DFT results

Ir<sub>6</sub>GaSn<sub>2</sub>B<sub>3</sub> (P-62m) was studied in DFT (r2SCAN), where its density equals 14.08 g/cm3, its E<sub>hull</sub> (compound itself excluded from the hull) equals 28 meV/atom, its cohesive energy of the solid equals 6.15 eV atom⁻¹ and its DOS at E<sub>F</sub> equals 0.33 per eV per atom. DyMn<sub>2</sub>Ge<sub>2</sub> (I4/mmm) was studied in DFT (r2SCAN), where its bulk modulus K equals 86 GPa. Within hybrid DFT (HSE06), La<sub>2</sub>NiPd<sub>3</sub>Sb<sub>4</sub> (P-4m2) is found to have a bandgap calculated with spin–orbit coupling (SOC) of 0.00 eV. Within r2SCAN+rVV10 shifted to the HSE06 gap, CaLaAgTe2Se (Cmcm) is found to have a calculated absorption onset energy minus bandgap of 0.53 eV, a direct absorption onset at α = 10 μm⁻¹ of 2.64 eV, a coefficient of direct absorption for 589 nm light of 2.4 per μm and an ideal solar conversion efficiency of a 0.5 micron thick PV cell without phonon-assisted absorption of 16.6 %. Within PET-OMat-S (machine-learned potential), Cu2Ge3S2Se3 (R3m) (at 0.5 GPa) is found to have a lowest zone-centre optic mode frequency (negative when imaginary) of -69.91 cm-1. Rb<sub>2</sub>CaGeI<sub>6</sub> (Fm-3m) was studied in r2SCAN+rVV10, where its conduction-band effective mass equals 0.37 m_e. ScTi<sub>3</sub>Sb<sub>2</sub> (I4mm) was studied in DFT (r2SCAN), where its small-sphere absorption in water over the 400–700 nm range equals 17 μm²/μm³ and its small-sphere absorption in water over the 700–1350 nm range equals 6.1 μm²/μm³. Within r2SCAN with HSE06 band edges, antisite gallium on the sulfur sublattice in tetragonal AGS (Δμ at the growth limit of lowest defect ΔH<sub>f</sub>) (remark: further charges may be stable) is found to have a defect formation energy at the valence band maximum (q = +3) of 0.98 eV, a defect formation energy at the valence band maximum (q = +2) of 1.24 eV, a defect formation energy at the valence band maximum (q = +1) of 1.40 eV, a defect formation energy at the valence band maximum (q = 0) of 2.64 eV, a defect formation energy at the valence band maximum (q = -1) of 4.39 eV and a defect formation energy at the valence band maximum (q = -2) of 7.26 eV. Zr3Ti3Ga2 (P-6m2) was studied in DFT (LDA) (remark: doubtful: the average over energy may be far from the value at the Fermi level itself, and can even change the other way), where its DOS near E<sub>F</sub> (about ±0.2 eV) equals 0.961 states/eV per atom. C<sub>14</sub>H<sub>18</sub>O<sub>10</sub>S<sub>2</sub> (P-1) was studied in r2SCAN+rVV10, where its C<sub>11</sub> equals 24.0 GPa, its C<sub>12</sub> equals 11.9 GPa, its C<sub>13</sub> equals 11.2 GPa, its C<sub>22</sub> equals 21.6 GPa, its C<sub>23</sub> equals 10.4 GPa and its C<sub>33</sub> equals 26.4 GPa. wurtzite-derived zinc titanium nitride was studied in DFT (r2SCAN) (remark: without LO-TO splitting), where its top zone-centre optical mode equals 770 cm-1. Within DFT (r2SCAN), BaSi3 (P63/mmc) is found to have a Si–Si nearest-neighbor distance of 2.46 Å and a d<sub>NN</sub>(Ba–Si) of 3.43 Å. Ga5Al3O12 (P1) was studied in hybrid DFT (HSE06), where its calculated direct gap E<sub>g</sub>^dir equals 4.91 eV, its bandgap calculated with spin–orbit coupling (SOC) equals 4.87 eV, its density equals 5.15 g/cm3 and its E<sub>hull</sub> (compound itself excluded from the hull) equals 3 meV/atom. Within r2SCAN+D3(BJ), a free-standing 2D crystal of TeSe<sub>2</sub> (R-3m) (number of layers: 1) is found to have a cleaving energy of 0.34 J m-2. Within DFT (r2SCAN), La<sub>2</sub>IrZn (P2<sub>1</sub>/m) is found to have a L* of 74, a CIELAB a* of 5, a b* coordinate in CIELAB colour space of 3 and a chroma (C*<sub>ab</sub>) of 6. Within r2SCAN+rVV10 with HSE06 band edges, copper-site iron in CuHg<sub>2</sub>AlTe<sub>4</sub> (Pmn2<sub>1</sub>) is found to have an unpaired-electron count n<sub>unp</sub> at a net charge of +1 of 4 and an unpaired-electron count n<sub>unp</sub> at a net charge of 0 of 3. Within Boltzmann equation in r2SCAN, with Ti's mass set to 118.7, Ca2Ti3O8 (C2/m) (temperature: 300, mass of: Ti, mass: 118.7) is found to have a r2SCAN Boltzmann-transport lattice thermal conductivity κ<sub>lat</sub> at room temperature, averaged over x, y and z, with the mass of one element artificially changed of 2.71 W/m-K, a largest principal value of the r2SCAN BTE lattice thermal conductivity tensor at room temperature with the mass of one element artificially altered of 3.21 W/m-K, a r2SCAN BTE phonon thermal conductivity κ<sub>ph</sub> in the direction of poorest heat conduction at room temperature, with one element assigned a different mass of 2.29 W/m-K, a lattice thermal conductivity anisotropy κ<sub>max</sub>/κ<sub>min</sub> at room temperature with one element's mass changed (BTE, r2SCAN) of 1.40, a κ<sub>lat</sub> (avg., isotopically pure, 300 K, r2SCAN-BTE, mass of one element modified) of 2.72 W/m-K and a mean fractional linewidth ⟨Γ/ω⟩ at room temperature from the phonon BTE (r2SCAN, one element assigned a different mass) of 6.19 %. Within DFT (r2SCAN), NdCrOS<sub>2</sub> (C2/m) is found to have a root-mean-square displacement of neodymium atoms along a at 298 K of 0.080 Å, an rms displacement of Nd along the b axis at 298 K of 0.062 Å, an rms thermal displacement of Nd atoms parallel to c at 298 K of 0.069 Å, a root-mean-square displacement of chromium atoms along a at 298 K of 0.065 Å, an rms displacement of Cr along the b axis at 298 K of 0.068 Å and an rms thermal displacement of Cr atoms parallel to c at 298 K of 0.071 Å. Holes in HgBeTe2 (Cm) was studied in r2SCAN + SOC (remark: The undoped crystal's own electrons and holes change the coefficient by 10 μV/K or more up to 10¹⁸ per cm³ at 900 K, and the second set's often at heavier doping and lower temperature too. Those values hang on the gap, and on giving electrons and holes the same relaxation time. r2SCAN usually makes a gap too narrow. HSE06 gives these bands a gap of 1.37 eV), where its thermopower S with 1e+18 carriers/cm³ at room temperature equals 352 μV/K, its thermopower S with 1e+19 carriers/cm³ at room temperature equals 175 μV/K, its thermopower S with 1e+20 carriers/cm³ at room temperature equals 68 μV/K and its thermopower S with 1e+21 carriers/cm³ at room temperature equals 30 μV/K. Within r2SCAN+rVV10, AuN₂Te (P1̄) is found to have a C<sub>44</sub> of 3.5 GPa, a C<sub>55</sub> of 3.6 GPa, a C<sub>66</sub> of 3.4 GPa, a C<sub>14</sub> of -0.5 GPa, a C<sub>15</sub> of -0.1 GPa and a C<sub>16</sub> of -0.5 GPa. Within DFT (r2SCAN), CaHfGeO<sub>5</sub> (C2/c) is found to have a frequency of the most intense IR-active phonon of 544 cm-1, an intensity of the strongest infrared line of 1266 km/mol, an IR intensity summed over all modes of 6873 km/mol and an ω<sub>LO</sub>,max of 843 cm-1. Within DFT (r2SCAN), Pd<sub>9</sub>In<sub>2</sub>Sb (P4/mmm) is found to have a L* of 84, a CIELAB a* of 0.00, a b* coordinate in CIELAB colour space of 2 and a chroma (C*<sub>ab</sub>) of 2. Within r2SCAN + SOC, LaFe<sub>2</sub>Al<sub>9</sub> (P6/mmm) is found to have a MCA constant of 0.075 MJ/m³ and a MCA energy of 0.049 meV per magnetic atom. Within r2SCAN+rVV10, Sc<sub>3</sub>CF<sub>3</sub> (R-3) is found to have an unscreened Drude plasma energy of 1.98 eV, a minimum principal-axis bare plasma energy ħω_p,min of 0.74 eV, an energy of the lowest-lying plasmon of 0.92 eV, a transparency bandwidth above the plasmon resonance of 0.00 eV, a solar absorptance at zero transmittance of 68 % and a luminous transmittance T<sub>lum</sub> for a 10 nm thin film of 62 %. Within r2SCAN, harmonic, AcGaN (R-3m) is found to have a minimum optical phonon frequency at q = 0 (r2SCAN, imaginary given as negative) of 90 cm-1, a r2SCAN frequency of the highest-lying Γ phonon before the LO-TO correction of 472 cm-1, a softest cell-doubling zone-boundary phonon in r2SCAN (imaginary frequencies given as negative) of 48 cm-1, a largest imaginary phonon frequency (r2SCAN, given as negative, 0 if none) of 0 cm-1, a highest lattice vibrational frequency from the r2SCAN meta-GGA of 498 cm-1 and an average phonon frequency (r2SCAN) of 213 cm-1. YP<sub>5</sub> (yttrium pentaphosphide) (P2<sub>1</sub>/m) was studied in HSE06 + SOC, where its intrinsic thermopower at 600 K equals -215 μV/K and its intrinsic thermopower at 900 K equals -199 μV/K. Within r2SCAN+rVV10 with HSE06 band edges, hydrogen in an interstitial position in K<sub>2</sub>AgSbS<sub>4</sub> (Pnn2) (Δμ at the growth limit of lowest defect ΔH<sub>f</sub>) (remark: further charges may be stable) is found to have a defect formation energy at the valence band maximum (q = +1) of 0.54 eV and a defect formation energy at the valence band maximum (q = -1) of 2.34 eV. Within DFT (r2SCAN), Na2S5 (Pnma) is found to have an averaged LO-phonon energy E<sub>LO</sub> of 24 meV. Within MS-PBEl, Ru<sub>3</sub>Rh<sub>4</sub>Co (Amm2) is found to have a net magnetic moment μ of 0.25 μB/atom. Ag2BiSbO4 (C2) was studied in r2SCAN+D3(BJ), where its average electronic part of the relative permittivity equals 5.598 and its n<sub>∞</sub> (orientational average) equals 2.366. Na<sub>4</sub>NpO<sub>5</sub> (I4/m) was studied in r2SCAN+U, where its Na-site V<sub>zz</sub> equals 1.37 ×10²¹ V/m², its Na-site field-gradient asymmetry parameter equals 0.18, its absolute value of the nuclear quadrupole coupling constant of sodium equals 3.44 MHz and its highest zero-field quadrupole resonance frequency of the Na nuclei equals 1.73 MHz. Within r2SCAN with HSE06 band edges, an YSb/6H-SiC(000-1) Schottky contact (remark: this method failed its lab check) is found to have an E<sub>c</sub> − E<sub>F</sub> at the interface of 1.72 eV and an E<sub>F</sub> − E<sub>v</sub> at the interface of 1.19 eV.